{"compound": "tetragonal AgBa2NRu", "space_group": "P4/mmm, #123", "method": "r2SCAN+rVV10", "maximum ρλ over the transport axes [×10⁻¹⁶ Ω m²]": 42.1}
{"compound": "Al2SbP", "space_group": "I-42d", "method": "r2SCAN", "optical dielectric constant": 9.06, "lowest zone-centre optical mode frequency [1/cm]": 91, "highest Γ-point phonon frequency including LO–TO splitting [1/cm]": 448, "lowest polar phonon frequency [1/cm]": 299, "static birefringence": 0.0174}
{"compound": "MnV5O12", "space_group": "C2", "method": "r2SCAN+U", "heat of formation [eV per atom]": -2.36}
{"compound": "LaAlO3", "space_group": "P-1", "method": "r2SCAN", "⟨q_Bader⟩(La) [e]": 2.20, "⟨q_Bader⟩(Al) [e]": 2.55, "⟨q_Bader⟩(O) [e]": -1.58}
{"compound": "monoclinic I4SrYb", "space_group": "P2/m, #10", "method": "r2SCAN+rVV10", "energy separation ΔE to the next valence band [eV]": 0.00}
{"compound": "KF (100)/CaMoO4 (001) stack", "method": "r2SCAN+rVV10", "work of interfacial separation [J/m²]": 0.596, "shortest interfacial contact distance [Å]": 2.33, "interfacial dipole energy [eV]": -2.11}
{"compound": "cubic Cu3TaTe4", "space_group": "P-43m, #215", "system": "Sb_Te, growth conditions most conducive to defect formation", "method": "r2SCAN+rVV10 with HSE06 band edges", "defect formation energy with EF halfway between the VBM and CBM [eV]": 0.82}
{"compound": "ZnC2O4", "space_group": "P21/c", "system": "Zn vacancy, in the growth that favours it most", "method": "r2SCAN with HSE06 band edges", "remark": "further charges may be stable", "defect formation energy with EF halfway between the VBM and CBM [eV]": 2.40}
{"compound": "CuAl0.375Ga0.625Te2", "space_group": "I-42d, #122", "system": "configurationally random alloy", "method": "r2SCAN+rVV10", "mixing energy [meV atom⁻¹]": 0.5, "regular-solution interaction parameter [eV per shared site]": 0.008, "mass per unit volume [g cm⁻³]": 5.74, "relative excess volume V^E/V_Vegard [%]": 0.0}
{"compound": "monoclinic CaNiO6Ti2", "space_group": "C2/c, #15", "method": "r2SCAN+U", "effective electron mass at 2° to the c direction [m_e]": 9.0, "b-axis electron effective mass [m_e]": 9.7, "electron effective mass at 2° from the normal to the bc plane [m_e]": 19}
{"compound": "Ca2LaCu2Al7", "space_group": "R-3m", "method": "r2SCAN", "real part of the dielectric constant at a wavelength of 633 nm": -5.7, "imaginary relative permittivity (2nk) at 633 nm": 24}
{"compound": "LaPt2O4", "space_group": "I41/a", "method": "r2SCAN", "imaginary part of the interband dielectric function at 0.5 eV": 24, "imaginary part of the interband dielectric function at 0.75 eV": 7.7, "imaginary part of the interband dielectric function at 1 eV": 3.4, "imaginary part of the interband dielectric function at 1.25 eV": 2.0, "imaginary part of the interband dielectric function at 1.5 eV": 1.8, "imaginary part of the interband dielectric function at 2 eV": 0.90}
{"compound": "monoclinic Cu3SSe2TaTe", "space_group": "Cm, #8", "method": "r2SCAN", "remark": "without LO-TO splitting", "maximum zone-center phonon frequency (no LO-TO splitting) [1/cm]": 403}
{"compound": "film of cubic ZnS (110) on Si (110), fit 2", "method": "r2SCAN+rVV10", "remark": "this method missed its lab check", "hole barrier from ZnS into Si [eV]": -1.56, "electron barrier from Si into ZnS [eV]": 0.40, "experiment": "the interface of Si with ZnS: valence band offset = 0.7 eV (in size, (111) face)"}
{"compound": "monoclinic As3Ba2BiFe2Rh2", "space_group": "C2, #5", "method": "PBEsol", "heat of formation [eV per atom]": -0.56}
{"compound": "rhombohedral AlAsPTl", "space_group": "R3m, #160", "method": "r2SCAN", "compression modulus [GPa]": 65}
{"compound": "hexagonal Si2W", "system": "+0.8% [11-20] uniaxial strain", "method": "N12", "min. optical phonon freq. at Γ (imag. as negative) [1/cm]": 138.0}
{"compound": "monoclinic HgNa2S3SnTe", "space_group": "Cm, #8", "method": "r2SCAN", "mh* (harmonic average over directions) [m_e]": 1.069}
{"compound": "orthorhombic AuI", "space_group": "Cmcm, #63", "system": "S_I, 1 in every 16 substituted", "method": "optB88-vdW", "remark": "doubtful: it includes the strain energy of another functional's geometry", "substitution energy E_sub [eV]": 0.98}
{"compound": "tetragonal BeCdSe2", "space_group": "I-42d, #122", "method": "r2SCAN+rVV10", "cell volume per atom [Å³/atom]": 21.9}
{"compound": "beta-CrF6Li3", "method": "r2SCAN+U shifted to the HSE06 gap", "long-wavelength refractive index": 1.46, "optical dielectric constant": 2.12, "n at 589 nm": 1.46, "long-wavelength birefringence": 0.014, "birefringence Δn at 589 nm": 0.015, "νd": 78}
{"compound": "trigonal CF2La2", "space_group": "P-3m1, #164", "method": "r2SCAN with spin–orbit coupling", "valence-band spin splitting [meV]": 0.00, "coefficient α of the SOC-induced valence-band spin splitting [eV Å]": 0.00, "spin splitting of the conduction band [meV]": 0.00, "conduction-band spin-splitting coefficient α [eV Å]": 0.00}
{"compound": "HgZn4S2Te3", "space_group": "Cm", "method": "PBEsol", "cell volume per atom [Å³/atom]": 25.3}
{"compound": "tetragonal CaRh2Si2Sr", "space_group": "P4mm, #99", "method": "r2SCAN", "intraband plasma frequency [eV]": 3.70, "square root of the mean-square Fermi velocity [×10⁵ m/s]": 5.16, "interconnect figure of merit ρλ [×10⁻¹⁶ Ω m²]": 19.0, "minimum plasma frequency [eV]": 3.40, "maximum Drude plasma frequency [eV]": 4.24, "ρ0λ along the best axis [×10⁻¹⁶ Ω m²]": 15.3}